First-principles data

Q: What does r²SCAN+U give for the (010) surface of MgTi11O20 (Cm) (ending in Ti2O2 over 2 O and, on the other side, ending in 2 O over Ti2O2, Ti2O2, 2 O and MgTiO2)?
A: The mean surface excess energy per unit area is 1.15 J m-2 and the mean tensile surface stress averaged over in-plane directions is 0.4 N/m.

Task: estimate the r2SCAN result for the CaCu5-type SrCu₅ (101̄1) surface (P6/mmm) (outermost layer half a layer of Cu, subsurface Cu and Cu and, on the other side, outermost layer half a layer of Cu, subsurface SrCu₂).
Answer: mean surface excess energy per unit area 1.21 J m-2 and mean tensile surface stress averaged over in-plane directions 1.3 N/m

Task: estimate the r²SCAN+rVV10 result for the Ti₂TeSe₆ (401̄) surface (C2/m) (outermost layer Se, subsurface Ti and, on the other side, outermost layer Se, subsurface Te).
Answer: mean surface excess energy per unit area 0.30 J m-2 and mean tensile surface stress averaged over in-plane directions 0.1 N/m

Q: What does r2SCAN give for the MgTiIrAl (100) surface (F4̄3m) (outermost layer TiAl, subsurface MgIr and, on the other side, outermost layer MgIr, subsurface TiAl)?
A: The mean surface excess energy per unit area is 2.08 J m-2 and the mean tensile surface stress averaged over in-plane directions is 4.2 N/m.